First-principles data

r2SCAN + SOC run on Pd6AgAu [P4/mmm] finished: magneto-crystalline anisotropy energy E_MCA = 0.0008 meV per magnetic atom, total spin magnetisation (μ₀M_spin) = 0.13 T
r2SCAN + SOC run on VPt9Sn2 [P4/mmm] finished: magneto-crystalline anisotropy energy E_MCA = 1.2 meV per magnetic atom, total spin magnetisation (μ₀M_spin) = 0.08 T